Computed values

Formula, Space group, Case, Method, Remark, Thermoelectric power at 300 K and a carrier density of 1e+18 cm⁻³ [μV/K], Thermoelectric power at 300 K and a carrier density of 1e+19 cm⁻³ [μV/K], Thermoelectric power at 300 K and a carrier density of 1e+20 cm⁻³ [μV/K], Thermoelectric power at 300 K and a carrier density of 1e+21 cm⁻³ [μV/K]
Sc2Mo3Si4, Pnma, p-type carriers, r2SCAN + SOC, "The undoped crystal's own electrons and holes change the coefficient by 10 μV/K or more up to 10²¹ per cm³ at 300 K, up to 10²¹ at 600 K and up to 10²¹ at 900 K, and the second set's often at heavier doping and lower temperature too. Those values, of which some even have their sign reversed, hang on the overlap, and on giving electrons and holes the same relaxation time. HSE06 gives these bands no gap", 10, 11, 23, 64
NaNb3O8, Ibam, p-type carriers, HSE06 + SOC, -, 695, 496, 298, 101
Y(CN2)F, P21/m, electrons, HSE06 + SOC, -, -531, -334, -150, -37
Sr2Ta2O7, Cmc2_1, p-type carriers, HSE06 + SOC, -, 683, 485, 291, 119